DFT results

rhombohedral CrAlIn2O6 (R3, no. 146)
functional: r2SCAN+U
electron effective mass: 0.36 m₀

monoclinic SnNpBr5 (P21/m, no. 11)
functional: r2SCAN+rVV10
electron effective mass: 34.00 m₀

wurtzite aluminum nitride, applied [11-20]–[1-100] shear of +3.38%
functional: PBEsol
electron effective mass: 0.29 m₀

AgAuAl2Te4 (I-42m)
functional: r2SCAN+rVV10
electron effective mass: 0.13 m₀

tetragonal SnBeSb2 (I-42d, no. 122)
functional: r2SCAN+rVV10
electron effective mass: 0.27 m₀

monoclinic C17H15N3O3 (Cc, no. 9)
functional: r2SCAN+rVV10
electron effective mass: 6.40 m₀

trigonal NbBaSbO6 (P-31c, no. 163)
functional: r2SCAN
electron effective mass: 0.95 m₀

triclinic C14H20CoN18S2 (P-1, no. 2)
functional: r2SCAN+rVV10
electron effective mass: 37.00 m₀

monoclinic LiNa4Br5 (C2/m, no. 12)
functional: r2SCAN+rVV10
electron effective mass: 0.34 m₀

rhombohedral ReU3Cs2O12 (R-3m, no. 166)
functional: r2SCAN+U
electron effective mass: 6.70 m₀

CsRbSrTe2O8 (R3m)
functional: r2SCAN+D3(BJ)
electron effective mass: 0.50 m₀

monoclinic OsEr4Br4 (C2/c, no. 15)
functional: r2SCAN+rVV10
electron effective mass: 2.80 m₀

tetragonal InAgSiSe4 (I-4, no. 82)
functional: WC
electron effective mass: 0.13 m₀

monoclinic AlScLa2S6 (P21/c, no. 14)
functional: r2SCAN
electron effective mass: 1.20 m₀